Task: estimate the MACE-MPA-0 (machine-learned potential) result for BaIrPdO₆ (barium iridium palladium oxide) (P312).
Answer: lowest zone-centre optic mode frequency (negative when imaginary) 82.06 cm^-1

Q: What does r²SCAN give for O₆RuSrTe (P312) (5 GPa)?
A: The lowest zone-centre optic mode frequency (negative when imaginary) is 135.5 cm^-1.

Task: estimate the GGA-PBEsol result for ScCu₂YO₄ (scandium copper yttrium oxide) (P3̄m1).
Answer: lowest zone-centre optic mode frequency (negative when imaginary) 42.51 cm^-1, ⟨ε_∞⟩ 5.596, directionally averaged long-wavelength refractive index 2.366 and birefringence (n_e − n_o) -0.147

Task: estimate the GGA-PBEsol result for YP₅ (yttrium phosphide) (P2₁/m) (uniaxially strained by +1.6% along [010]).
Answer: lowest zone-centre optic mode frequency (negative when imaginary) 103.8 cm^-1

Task: estimate the r²SCAN result for YNi2SiP (I4mm).
Answer: lowest zone-centre optic mode frequency (negative when imaginary) 150.6 cm^-1

Q: What does PET-OMat-S (machine-learned potential) give for VW₂S₄ (vanadium tungsten sulfide) (C2/m)?
A: The lowest zone-centre optic mode frequency (negative when imaginary) is 121.6 cm^-1.

Task: estimate the r²SCAN result for Ba2LaTaO6 (R-3) (-1% biaxial strain in the (0001) plane).
Answer: lowest zone-centre optic mode frequency (negative when imaginary) -35.26 cm^-1, ⟨ε_∞⟩ 4.314, directionally averaged long-wavelength refractive index 2.077 and birefringence (n_e − n_o) -0.023

Task: estimate the r²SCAN result for BaScSe2F (P4/mmm).
Answer: lowest zone-centre optic mode frequency (negative when imaginary) 63.14 cm^-1, mean κ_lat (T = 300 K) 5.178 W/(m·K), 300 K lattice thermal conductivity (LTC) transverse to the c axis 3.941 W/(m·K) and lattice thermal conductivity (κ_xx + κ_yy + κ_zz)/3 at 300 K with one isotope per element 5.240 W/(m·K)

Task: estimate the PET-OMAD-S (machine-learned potential) result for the Mg-Ir-Rh-Cu compound Mg₆IrRh₂Cu₃ (C2/m).
Answer: lowest zone-centre optic mode frequency (negative when imaginary) 43.78 cm^-1

Task: estimate the SevenNet-l3i5 (machine-learned potential) result for Cs₂NaCdF₆ (cesium sodium cadmium fluoride) (Fm3̄m) (4 GPa).
Answer: lowest zone-centre optic mode frequency (negative when imaginary) 27.13 cm^-1

Q: What does GGA-PBEsol give for TiCo₂ZnGe₂ (titanium cobalt zinc germanide) (P3̄m1)?
A: The lowest zone-centre optic mode frequency (negative when imaginary) is 145.0 cm^-1, the phonon-limited in-plane resistivity ρ_ab at 300 K is 41.44 μΩ-cm, the phonon-induced electrical resistivity in the c direction at 300 K is 37.12 μΩ-cm, the EPC constant λ is 0.387 and the mean free path of electrons at 300 K is 4.015 nm.

Q: What does r²SCAN give for the Mo-Co compound Mo₃Co (Pm3̄n) (lattice parameters set to Mo₃Al values) (remark: doubtful)?
A: The lowest zone-centre optic mode frequency (negative when imaginary) is 114.9 cm^-1.

Q: What does LDA give for AsCuSeSn (R3m)?
A: The lowest zone-centre optic mode frequency (negative when imaginary) is 44.14 cm^-1.

Task: estimate the SevenNet-l3i5 (machine-learned potential) result for PbFe₂F₆ (lead iron fluoride) (P3̄1m) (remark: doubtful: it relaxed to a cell whose proportions differ from the given one's by over 8%).
Answer: lowest zone-centre optic mode frequency (negative when imaginary) 77.29 cm^-1

Task: estimate the PET-MAD-S 1.6 (machine-learned potential) result for TaGaP (tantalum gallium phosphide) (P4/nmm) (lattice parameters set to TaSiP values).
Answer: lowest zone-centre optic mode frequency (negative when imaginary) 107.0 cm^-1

Q: What does r²SCAN give for CsKHgTe (F-43m)?
A: The lowest zone-centre optic mode frequency (negative when imaginary) is 35.12 cm^-1.

Task: estimate the GGA-PBEsol result for beta-Ge₂Mo.
Answer: lowest zone-centre optic mode frequency (negative when imaginary) 192.9 cm^-1

Task: estimate the r²SCAN result for CdHg6S7 (R3m).
Answer: lowest zone-centre optic mode frequency (negative when imaginary) 15.14 cm^-1

Task: estimate the r²SCAN result for wurtzite MgSe (+1.5% equibiaxial strain in (112̄0)).
Answer: lowest zone-centre optic mode frequency (negative when imaginary) 59.78 cm^-1, ⟨ε_∞⟩ 4.235 and directionally averaged long-wavelength refractive index 2.058
Measurements on unstrained MgSe (halite type, Fm-3m) find a refractive index of 2.48 (at 589 nm). Measurements on unstrained MgSe (rock salt, Fm-3m) find an electronic permittivity of 5.9.

Task: estimate the GGA-PBEsol result for WPd2Ag (P4/mmm).
Answer: lowest zone-centre optic mode frequency (negative when imaginary) 92.43 cm^-1, phonon-limited in-plane resistivity ρ_ab at 300 K 8.593 μΩ-cm, phonon-induced electrical resistivity in the c direction at 300 K 11.04 μΩ-cm, EPC constant λ 0.307 and mean free path of electrons at 300 K 13.51 nm

Q: What does r²SCAN give for Sr₂Au₂ZnSi₅ (strontium gold zinc silicide) (Amm2) (uniaxially strained by -1% along [100])?
A: The lowest zone-centre optic mode frequency (negative when imaginary) is 68.95 cm^-1.

Task: estimate the Stillinger-Weber (force field) result for ordered Cd₀.₅Hg₀.₅Se (Cm) (+0.75% equibiaxial strain in (001)).
Answer: lowest zone-centre optic mode frequency (negative when imaginary) 53.28 cm^-1

Q: What does MACE-MPA-0 (machine-learned potential) give for Ag2Zn (I4/mmm) (+2.4% biaxial strain in the (100) plane, other dimensions held)?
A: The lowest zone-centre optic mode frequency (negative when imaginary) is 73.40 cm^-1.

Q: What does GGA-PBEsol give for the Ag-Co-Ni compound Ag₁₀CoNi (I4/mmm)?
A: The lowest zone-centre optic mode frequency (negative when imaginary) is 63.68 cm^-1.

Q: What does GGA-PBEsol give for the Cu-Al compound CuAl₇ (P4/mmm)?
A: The lowest zone-centre optic mode frequency (negative when imaginary) is 84.91 cm^-1.

Task: estimate the r²SCAN result for AsGa₄NP₂ (P4̄m2).
Answer: lowest zone-centre optic mode frequency (negative when imaginary) 76.21 cm^-1, mean κ_lat (T = 300 K) 18.81 W/(m·K), 300 K lattice thermal conductivity (LTC) transverse to the c axis 20.19 W/(m·K) and lattice thermal conductivity (κ_xx + κ_yy + κ_zz)/3 at 300 K with one isotope per element 19.13 W/(m·K)

Task: estimate the r²SCAN result for Fe2NiPb (F-43m).
Answer: lowest zone-centre optic mode frequency (negative when imaginary) 161.9 cm^-1

Task: estimate the CHGNet 0.3.0+D3(BJ) (machine-learned potential) result for C₅H₁₀N₂O₆ (P2₁) (remark: doubtful: it relaxed to a cell whose proportions differ from the given one's by over 8%).
Answer: lowest zone-centre optic mode frequency (negative when imaginary) 45.41 cm^-1

Q: What does HSE give for the Ni-Ag compound NiAg₃ (Pmmm)?
A: The lowest zone-centre optic mode frequency (negative when imaginary) is 90.29 cm^-1.

Task: estimate the PET-OMat-S (machine-learned potential) result for PdCu2 (C2/m) (at 8 GPa).
Answer: lowest zone-centre optic mode frequency (negative when imaginary) 114.7 cm^-1

Task: estimate the MACE-MPA-0 (machine-learned potential) result for the Au-Ag compound Au₃Ag₂ (C2/m) (2 GPa).
Answer: lowest zone-centre optic mode frequency (negative when imaginary) 59.70 cm^-1

Q: What does MACE-MPA-0 (machine-learned potential) give for Mg4Zn3HgAs4 (P1) (remark: doubtful: it relaxed to a cell whose proportions differ from the given one's by over 8%)?
A: The lowest zone-centre optic mode frequency (negative when imaginary) is 35.62 cm^-1.